When a 2D sheet of As2Se3 in No. 12 (1-layer slab) is calculated with PET-OMat-S+D3(BJ) (machine-learned potential), the cleaving energy is 0.48 J m-2.